First-principles data

V2PdNi (Cmmm, no. 65) | r²SCAN | unit-cell volume: 101.9 Å³ | number of atoms in the cell: 8 | volume per atom: 12.74 Å³
CaPdSeO6 (P312) | r2SCAN+D3(BJ)-ATM | unit-cell volume: 107.8 Å³ | number of atoms in the cell: 9 | volume per atom: 11.98 Å³
Cd3Ga8 (Immm) | r2SCAN+rVV10 | unit-cell volume: 439.2 Å³ | number of atoms in the cell: 22 | volume per atom: 19.96 Å³
alpha-Bi2Se3 | PET-OMat-S+D3(BJ) (machine-learned potential) | unit-cell volume (hexagonal axes): 425.2 Å³ | number of formula units Z: 3
RuNiSi4 (R-3m, no. 166) | MACE-MPA-0 (machine-learned potential) | unit-cell volume (hexagonal axes): 258.7 Å³ | number of atoms in the cell: 18
VWB4 (Pmma) | r²SCAN | unit-cell volume (12 atoms): 99.39 Å³
Y3CoO6 (Cmc21, no. 36) | HSE | unit-cell volume (40 atoms): 528.4 Å³
Cs3CoF6 (Fm-3m, no. 225) | r²SCAN | unit-cell volume (Z = 4): 795.2 Å³
Cu3Ag3O2 (P1, no. 1) | optB88-vdW | unit-cell volume: 107.5 Å³ | number of formula units Z: 1 | volume per atom: 13.44 Å³
Cu2Si (I4/mmm) | r²SCAN | unit-cell volume: 72.30 Å³ | number of formula units Z: 2 | volume per atom: 12.05 Å³
V3MoO6 (Ia-3, no. 206) | r2SCAN+U | unit-cell volume (80 atoms): 871.2 Å³
KNd2CuS4 (Cmcm, no. 63) | r²SCAN | unit-cell volume: 790.7 Å³ | number of formula units Z: 4